Computed values

When Ca$_{2}$CdSe$_{3}$ (P3m1, no. 156) is calculated with HSE06 hybrid DFT, the calculated band gap is 2.4 eV.
When CaAgSn$_{3}$ (I4mm, no. 107) (fixed BaAgSn$_{3}$ cell) is calculated with HSE06 hybrid DFT, the calculated band gap is 0.0 eV.